{"compound": "Cs₂SiS₃", "space_group": "C2/m, #12", "method": "DFT (PBEsol)", "Debye temperature from elastic constants [K]": 152.2}
{"compound": "Ni₃Tl₂Se₂", "space_group": "R3̄m, #166", "method": "PET-OMat-S (machine-learned potential)", "remark": "without LO-TO splitting", "top zone-centre optical mode [cm⁻¹]": 315}
{"compound": "CrIrO5", "space_group": "C2", "method": "DFT (r2SCAN)", "density [g/cm^3]": 7.58, "energy above the convex hull of competing phases [meV per atom]": 112, "cohesive energy per atom [eV atom⁻¹]": 4.80, "DOS at EF [per eV per atom]": 0.39}
{"compound": "MgTiPdIn", "space_group": "F4̄3m, #216", "method": "PET-MAD-S 1.6 (machine-learned potential)", "remark": "without LO-TO splitting", "top zone-centre optical mode [cm⁻¹]": 266}